Computed values

- AlB2-type ScB2 (P6/mmm): r2SCAN+rVV10 unit cell volume 30.03 Å³, number of atoms in the cell 3
- InTe (Fm-3m): DFT-r2SCAN unit-cell volume 241.9 Å³, number of formula units Z 4, volume per atom 30.24 Å³